Computed values

SnGe₂SeTe₂ in P3m1, No. 156 by rVV10 → unit cell volume 176.3 Å³, number of formula units Z 1
Mg₆ZnSn in P4/mmm, No. 123 by SevenNet-0 (machine-learned potential) → unit cell volume 173.0 Å³, number of formula units Z 1
Cs₂La₂S₃ in R3̄m, No. 166 by rev-vdW-DF2 → unit cell volume (hexagonal axes) 756.4 Å³, number of formula units Z 3
BaBi₂ in Cmcm, No. 63 by HSE06 → unit cell volume 446.8 Å³, number of formula units Z 4
GaTeCl in P3m1, No. 156 by r2SCAN+rVV10 → unit cell volume (3 atoms) 91.92 Å³
Lu₂IrNi in Fm3̄m, No. 225 by PET-OMat-S (machine-learned potential) → unit cell volume (Z = 4) 294.2 Å³
SrPd2Pb2 in P4/nmm by HISS → unit cell volume 250.2 Å³, number of formula units Z 2
B2 NiAl by PBE+D2 → unit cell volume (2 atoms) 23.47 Å³, volume per atom 11.74 Å³
GaAl₂Si₄As₃ in R3m, No. 160 by r2SCANh → unit cell volume (hexagonal axes) 649.2 Å³, number of formula units Z 3
NaCuTe in P6₃/mmc, No. 194 by r2SCAN+rVV10 → unit cell volume (Z = 2) 139.6 Å³
CsTaW₃S₈ in P6̄m2, No. 187 by r2SCAN+rVV10 → unit cell volume 320.8 Å³, number of formula units Z 1
Cu₆TaNbTe₈ in P4̄2m, No. 111 by PET-OMAD-S (machine-learned potential) → unit cell volume 404.3 Å³, number of atoms in the cell 16
Zn₆SnSiNF in F4̄3m, No. 216 by r²SCAN → unit cell volume (40 atoms) 615.3 Å³
K₃B₆O₁₀Cl in R3m, No. 160 by HSE06 → unit cell volume (hexagonal axes, 60 atoms) 788.4 Å³
Ta₂ReOs₃Al₂ in Pn3̄m, No. 224 by r²SCAN → unit cell volume (16 atoms) 238.9 Å³
HfPt₄ in P4/m, No. 83 by r²SCAN → unit cell volume (20 atoms) 319.0 Å³, volume per atom 15.95 Å³
BaAuZn2 in R3m by r²SCAN → unit cell volume (hexagonal axes) 303.5 Å³, number of formula units Z 3, volume per atom 25.29 Å³
Ba₂ZrGeO₆ in Fm3̄m, No. 225 by rigid-ion Morse (force field) → unit cell volume (40 atoms) 529.5 Å³
PdPt₂Bi₂Te₂ in R3m, No. 160 by r2SCAN+rVV10 → unit cell volume (hexagonal axes) 509.5 Å³, number of formula units Z 3
Nb₅Ge₂P in I4/mcm, No. 140 by r²SCAN → unit cell volume (32 atoms) 517.4 Å³
Zr2SiSe in P63/mmc by r²SCAN → unit cell volume 164.6 Å³, number of formula units Z 2
Li₄Mn₅O₁₀ in P1̄, No. 2 by r2SCAN+U → unit cell volume 182.2 Å³, number of atoms in the cell 19
YPd₆Zn₅ in Cmmm, No. 65 by PET-MAD-S 1.6 (machine-learned potential) → unit cell volume (Z = 2) 364.0 Å³
BaInIO₆ in P312, No. 149 by r²SCAN → unit cell volume (9 atoms) 145.6 Å³